When monoclinic Pt1 S2 Se4 Sn2 [No. 12] is calculated with r2SCAN+D3(BJ), the conventional cell volume (18 atoms) is 429.4 Å³.
We ran r2SCAN+U on Mg2(PO4)F [I41/amd] and found that its conventional cell volume (32 atoms) is 350.7 Å³.
When hexagonal PF5 (phosphorus(V) fluoride) [No. 194] is calculated with r2SCAN+rVV10, the conventional cell volume is 149.6 Å³ and the number of formula units Z is 2.
We ran r2SCAN meta-GGA on ZrAuSn [Pnma] and found that its conventional cell volume (12 atoms) is 249.0 Å³ and its volume per atom is 20.75 Å³.
We ran r2SCAN meta-GGA on orthorhombic Ge2 N2 O1 [No. 36] and found that its conventional cell volume (Z = 4) is 281.0 Å³.
We ran DFT (PBEsol) on tetragonal ordered AcHgIn0.5Ga2.5 [No. 115] and found that its conventional cell volume (10 atoms) is 227.9 Å³ and its volume per atom is 22.79 Å³.
When hexagonal Al1 Ir1 La1 [No. 189] is calculated with DFT (PBEsol), the conventional cell volume is 182.9 Å³ and the number of atoms in the cell is 9.
When ferroelectric LN [No. 161] is calculated with SevenNet-0 (machine-learned potential), the conventional cell volume (hexagonal axes, 30 atoms) is 334.1 Å³.
We ran r2SCAN meta-GGA on hexagonal Bi1 O19 Ta7 [No. 182] and found that its conventional cell volume (Z = 2) is 677.7 Å³.
When rhombohedral Ag1 F6 Pa1 [No. 166] is calculated with r2SCAN meta-GGA, the conventional cell volume (hexagonal axes, Z = 3) is 378.7 Å³.
We ran DFT (PBE) on orthorhombic ZrSi (zirconium monosilicide) [No. 65] and found that its conventional cell volume (4 atoms) is 72.67 Å³.
When trigonal Y2O2Se (yttrium oxyselenide) [No. 164] is calculated with r2SCAN meta-GGA, the conventional cell volume is 86.55 Å³, the number of atoms in the cell is 5 and the volume per atom is 17.31 Å³.
When monoclinic Ag2 Ga1 In1 S2 Se2 [No. 5] is calculated with r2SCAN+rVV10, the conventional cell volume is 387.7 Å³ and the number of formula units Z is 2.
When orthorhombic NiAs (nickel arsenide) [No. 36] is calculated with DFT (PBE), the conventional cell volume (24 atoms) is 348.7 Å³ and the volume per atom is 14.53 Å³.
When monoclinic Ag2 Au1 C6 Li1 Na2 [No. 5] is calculated with HSE06 hybrid DFT, the conventional cell volume (24 atoms) is 488.3 Å³ and the volume per atom is 20.35 Å³.
When monoclinic Fe1 Mn2 O5 [No. 11] is calculated with r2SCAN+U, the conventional cell volume is 353.3 Å³, the number of formula units Z is 4 and the volume per atom is 11.04 Å³.
When trigonal GeP (germanium phosphide) [No. 164] is calculated with rev-vdW-DF2, the conventional cell volume (4 atoms) is 81.54 Å³ and the volume per atom is 20.39 Å³.
When orthorhombic C1 Ge1 Si2 [No. 31] is calculated with PET-MAD-S 1.6 (machine-learned potential), the conventional cell volume (Z = 2) is 118.8 Å³.
We ran PBEsol+D3(BJ) on Cd2SeTe [P-4m2] and found that its conventional cell volume is 119.4 Å³ and its number of formula units Z is 1.
When tetragonal Au4 Ba2 In1 Si3 [No. 115] is calculated with LAK, the conventional cell volume is 235.1 Å³ and the number of formula units Z is 1.
We ran r2SCAN meta-GGA on cubic Ag4 Ba1 Sn1 [No. 216] and found that its conventional cell volume (24 atoms) is 543.7 Å³.
We ran AM05 on trigonal ordered Cs0.5Rb0.5ZnSb0.5P0.5 [No. 164] and found that its conventional cell volume (12 atoms) is 375.9 Å³.
We ran SevenNet-l3i5 (machine-learned potential) on orthorhombic Au1 Cu3 Ir2 Ni10 [No. 47] and found that its conventional cell volume (Z = 1) is 191.0 Å³.
When orthorhombic Al2 As4 Ge1 Zn1 [No. 17] is calculated with HSE06 hybrid DFT, the conventional cell volume is 365.4 Å³ and the number of atoms in the cell is 16.
We ran r2SCAN meta-GGA on trigonal F6 Ga1 Li1 Rb2 [No. 164] and found that its conventional cell volume is 150.2 Å³ and its number of formula units Z is 1.
When cubic Au7 Ir1 [No. 225] is calculated with MACE-MPA-0 (machine-learned potential), the conventional cell volume is 559.2 Å³ and the number of atoms in the cell is 32.
When beta-Cu2HgI4 [I-42m] is calculated with r2SCAN meta-GGA, the conventional cell volume is 467.8 Å³ and the number of formula units Z is 2.
We ran SevenNet-0 (machine-learned potential) on monoclinic Ag1 Mn1 Se4 Sn1 Zn1 [No. 5] and found that its conventional cell volume is 436.7 Å³ and its number of formula units Z is 2.
We ran MACE-MPA-0 (machine-learned potential) on monoclinic Ni1 Pt2 Zr3 [No. 11] and found that its conventional cell volume (12 atoms) is 223.1 Å³ and its volume per atom is 18.59 Å³.
When Rb3RuH7 [Fmm2] is calculated with r2SCAN meta-GGA, the conventional cell volume is 678.9 Å³, the number of formula units Z is 4 and the volume per atom is 15.43 Å³.
When tetragonal Pb1 S1 Se1 Sn1 [No. 123] is calculated with DFT-LDA, the conventional cell volume is 100.5 Å³ and the number of atoms in the cell is 4.
We ran DFT (PBEsol) on tetragonal CaMoO4 (calcium molybdate) [No. 141] and found that its conventional cell volume (24 atoms) is 354.4 Å³.